YTaS4 [P2/m]
functional: r2SCAN+D3(BJ)
mean distance from the Y site to its 6 nearest neighbours: 2.691 Å